Task: estimate the r2SCAN result for InV₃C in Cmcm, no. 63.
Answer: elastic constant (C44) 75.0 GPa, elastic constant (C55) 89.2 GPa and elastic constant (C66) 89.2 GPa

Q: What does r2SCAN and HSE06 give for wurtz-kesterite FeAg₂SiS₄?
A: The elastic constant (C46) is -1.1 GPa.

Q: What does r2SCAN give for Ca2Ag3InGa4 in P-4m2?
A: The elastic constant (C11) is 85.7 GPa, the elastic constant (C12) is 45.7 GPa, the elastic constant (C13) is 56.9 GPa, the elastic constant (C33) is 98.6 GPa, the elastic constant (C44) is 22.9 GPa and the elastic constant (C66) is 25.5 GPa.

Task: estimate the r2SCAN+rVV10 result for YInBi2 in P4/mmm.
Answer: elastic constant (C11) 76.5 GPa, elastic constant (C12) 38.3 GPa, elastic constant (C13) 31.3 GPa, elastic constant (C33) 112 GPa, elastic constant (C44) 11.4 GPa and elastic constant (C66) 43.9 GPa

Q: What does r2SCAN+rVV10 give for C₁₀H₁₂CdN₁₀O₁₂ in P1̄, no. 2?
A: The elastic constant (C11) is 21.0 GPa, the elastic constant (C12) is 19.4 GPa, the elastic constant (C13) is 24.8 GPa, the elastic constant (C22) is 84.5 GPa, the elastic constant (C23) is 32.6 GPa and the elastic constant (C33) is 40.7 GPa.

Task: estimate the r2SCAN+rVV10 and r2SCAN result for Ag₂Y₂Te₃Se in Cm, no. 8.
Answer: elastic constant (C44) 28.3 GPa, elastic constant (C55) 26.1 GPa, elastic constant (C66) 19.1 GPa, elastic constant (C15) -0.1 GPa, elastic constant (C25) -0.1 GPa and elastic constant (C35) -0.2 GPa

Q: What does r2SCAN give for Nd2As4O9 in P-1?
A: The elastic constant (C44) is 23.7 GPa, the elastic constant (C55) is 14.6 GPa, the elastic constant (C66) is 34.0 GPa, the elastic constant (C14) is -2.4 GPa, the elastic constant (C15) is 0.8 GPa and the elastic constant (C16) is -2.4 GPa.

Task: estimate the r2SCAN result for DyP in Fm3̄m, no. 225.
Answer: elastic constant (C11) 219 GPa, elastic constant (C12) 29.2 GPa and elastic constant (C44) 52.3 GPa

Task: estimate the r2SCAN+U result for Ca4FeO5 in C2/m.
Answer: elastic constant (C46) -5.0 GPa

Q: What does r2SCAN+U give for cubic perovskite CrLaO₃?
A: The elastic constant (C11) is 409 GPa, the elastic constant (C12) is 99.1 GPa and the elastic constant (C44) is 102 GPa.

Task: estimate the r2SCAN result for PtRhCaSi₂ in I4̄m2, no. 119.
Answer: elastic constant (C11) 215 GPa, elastic constant (C12) 87.0 GPa, elastic constant (C13) 97.4 GPa, elastic constant (C33) 217 GPa, elastic constant (C44) 80.9 GPa and elastic constant (C66) 75.2 GPa

Q: What does r2SCAN give for In₉Ag₃Sr in C2/m, no. 12?
A: The elastic constant (C11) is 65.3 GPa, the elastic constant (C12) is 42.9 GPa, the elastic constant (C13) is 43.0 GPa, the elastic constant (C22) is 55.0 GPa, the elastic constant (C23) is 47.4 GPa and the elastic constant (C33) is 71.9 GPa.